SnSe2 (P63mc, no. 186) / r2SCAN+rVV10 / layer electron affinity: 5.23 eV / layer thickness between outermost nuclei: 3.15 Å / layer strain when freed: -0.2 % / layer spacing in the crystal: 6.23 Å / shortest contact between layers: 3.79 Å
WNCl3 (P-1, no. 2) / r2SCAN+rVV10 / layer electron affinity: 5.60 eV / layer thickness between outermost nuclei: 5.98 Å / layer spacing in the crystal: 6.74 Å / shortest contact between layers: 3.39 Å
FeWCl5 (C2/c, no. 15) / r2SCAN+U+rVV10 / layer electron affinity: 3.93 eV / layer thickness between outermost nuclei: 2.90 Å / layer strain when freed: 0.0 % / layer spacing in the crystal: 5.82 Å / shortest contact between layers: 3.62 Å